Calculated properties

Task: estimate the r2SCAN and HSE06 result for triclinic Sr7Ir4O19 (space group P-1).
Answer: ε(0) 20.7